Calculated properties

* orthorhombic Ag2GeS3 (Cmc21): GGA-PBE enthalpy of formation -0.22 eV/atom [lab value: formation enthalpy = -198 kJ/mol (298 K, EMF)]
* orthorhombic Cu6GaGe (Pmm2): r²SCAN enthalpy of formation -0.04 eV/atom
* tetragonal Pt2AgZn (P4/mmm): PET-OMat-S (machine-learned potential) enthalpy of formation -0.30 eV/atom
* trigonal LaAlTeO6 (P312): r²SCAN enthalpy of formation -2.59 eV/atom
* In4Se3S2 (C2/m): r²SCAN+D3(BJ) enthalpy of formation -0.67 eV/atom
* BeCu2 (I4/mmm): AM05 enthalpy of formation -0.08 eV/atom
* tetragonal Ta4NiGe (I422): r²SCAN enthalpy of formation -0.37 eV/atom
* trigonal Pt2Pb3 (P-3m1): HSE enthalpy of formation -0.19 eV/atom